1. PdAg6Au12 (R-3): r²SCAN volume of the unit cell (hexagonal axes) 985.5 Å³, number of atoms in the cell 57
2. TiZrIn (I4mm): GGA-PBEsol unit-cell volume (Z = 2) 120.5 Å³, volume per atom 20.08 Å³
3. SrSb2SnO6 (R3, #146): GGA-PBEsol unit cell volume (hexagonal axes) 509.5 Å³, number of formula units Z 3, volume per atom 16.98 Å³
4. Cr2Co (Fd-3m, #227): PET-OMat-S (machine-learned potential) unit cell volume 276.5 Å³, number of formula units Z 8